DFT results

Task: estimate the DFT (r2SCAN) result for Be2PdNi (Fm-3m, #225).
Answer: ρ 7.65 g cm⁻³, energy above the lowest-energy combination of other phases 41 meV per atom, cohesive energy 4.57 eV per atom and electronic density of states at the Fermi level N(E_F) 0.50 per eV per atom

Q: What does r2SCAN+U give for CrSbF8 (C2/c, #15)?
A: The ρ is 3.14 g cm⁻³ and the energy above the lowest-energy combination of other phases is 29 meV per atom.

Q: What does DFT (r2SCAN) give for CuLaSb2 (P4/nmm, #129) (NSP calculation)?
A: The ρ is 7.37 g cm⁻³, the cohesive energy is 4.06 eV per atom and the electronic density of states at the Fermi level N(E_F) is 0.354 per eV per atom.

Task: estimate the DFT (r2SCAN) result for Eu2As2O7 (C2/m, #12).
Answer: ρ 5.34 g cm⁻³, cohesive energy 4.92 eV per atom and electronic density of states at the Fermi level N(E_F) 0.41 per eV per atom

Task: estimate the r2SCAN+U+rVV10 result for WRbCl4 (P4/mmm, #123).
Answer: ρ 3.60 g cm⁻³

Task: estimate the DFT (r2SCAN) result for YbLa2Si2Te2 (P-3m1, #164).
Answer: ρ 6.47 g cm⁻³, cohesive energy 4.77 eV per atom and electronic density of states at the Fermi level N(E_F) 0.685 per eV per atom

Q: What does DFT (PBE) give for Ir2Mn (Pnma, #62)?
A: The ρ is 17.81 g cm⁻³, the energy above the lowest-energy combination of other phases is 41 meV per atom, the cohesive energy is 6.37 eV per atom and the electronic density of states at the Fermi level N(E_F) is 0.80 per eV per atom.

Task: estimate the DFT (r2SCAN) result for Sc2Zr2O7 (Cmm2).
Answer: ρ 4.76 g cm⁻³, energy above the lowest-energy combination of other phases 220 meV per atom and cohesive energy 7.15 eV per atom

Q: What does DFT (r2SCAN) give for CsSi2BO6 (Pm, #6)?
A: The ρ is 3.49 g cm⁻³, the energy above the lowest-energy combination of other phases is 102 meV per atom and the cohesive energy is 6.08 eV per atom.

Q: What does DFT (r2SCAN) give for Os3VTa2 (P6_3/mmc, #194)?
A: The ρ is 17.57 g cm⁻³, the energy above the lowest-energy combination of other phases is 112 meV per atom, the cohesive energy is 7.75 eV per atom and the electronic density of states at the Fermi level N(E_F) is 1.09 per eV per atom.

Task: estimate the r2SCAN+rVV10 result for Al8SrBaTe14 (C2, #5).
Answer: ρ 4.29 g cm⁻³, energy above the lowest-energy combination of other phases 91 meV per atom and cohesive energy 3.61 eV per atom

Task: estimate the DFT (r2SCAN) result for CaZrCoSi (P4/nmm).
Answer: ρ 4.12 g cm⁻³, energy above the lowest-energy combination of other phases 63 meV per atom, cohesive energy 4.84 eV per atom and electronic density of states at the Fermi level N(E_F) 0.52 per eV per atom

Q: What does r2SCAN+rVV10 give for Al2SeS4 (I4/m, #87)?
A: The ρ is 2.91 g cm⁻³, the energy above the lowest-energy combination of other phases is 90 meV per atom and the cohesive energy is 4.02 eV per atom.

Q: What does DFT (r2SCAN) give for Mn3CAs (P-4m2, #115)?
A: The ρ is 6.19 g cm⁻³, the cohesive energy is 4.16 eV per atom and the electronic density of states at the Fermi level N(E_F) is 0.48 per eV per atom.

Task: estimate the DFT (PBE) result for LaSeBr (Pnma, #62).
Answer: ρ 5.85 g cm⁻³ and cohesive energy 4.70 eV per atom

Q: What does DFT (r2SCAN) give for PaLiF6 (Fm-3m, #225)?
A: The ρ is 4.19 g cm⁻³ and the cohesive energy is 5.48 eV per atom.